First-principles data

r2SCAN+rVV10 gives Cl5HgRb3 [I4/mcm, no. 140] an energy separation between the two highest valence bands of 0.00 eV.
r2SCAN+rVV10 predicts that C14H16N2O3S [Pc, no. 7] has an energy separation between the two highest valence bands of 0.00 eV.
DFT (r2SCAN) predicts that O12Pb4TiZr3 [I4mm, no. 107] has an energy separation between the two highest valence bands of 0.00 eV.
DFT (r2SCAN) predicts that F2Sr [P-62m, no. 189] has an energy separation between the two highest valence bands of 0.00 eV.
r2SCAN+rVV10 gives C4H5N3S [P-1, no. 2] an energy separation between the two highest valence bands of 0.01 eV.
r2SCAN+rVV10 gives paraelectric ISSb an energy separation between the two highest valence bands of 0.00 eV.
DFT (r2SCAN) predicts that SrTm2S4 [Pnma] has an energy separation between the two highest valence bands of 0.06 eV.
DFT (r2SCAN) predicts that Dy(HCO2)3 [R3m, no. 160] has an energy separation between the two highest valence bands of 0.00 eV.